perturbation theory for the dielectric response (r²SCAN) run on K2ZnSn2Se6 (space group No. 130) finished: high-frequency relative permittivity used in polaron modelling = 5.39
perturbation theory for the dielectric response (r²SCAN) run on K2Sc2Se3S (space group No. 11) finished: high-frequency relative permittivity used in polaron modelling = 5.69
DFT (r2SCAN) run on Ge4Ir6As4S9 (space group Cmc21) finished: high-frequency relative permittivity used in polaron modelling = 12.55, static dielectric constant ε0 in the Fröhlich polaron model = 16.3, ⟨ħω_LO⟩ = 34 meV
perturbation theory for the dielectric response (r²SCAN) run on Na2ZnSe2 (space group Ibam) finished: high-frequency relative permittivity used in polaron modelling = 4.58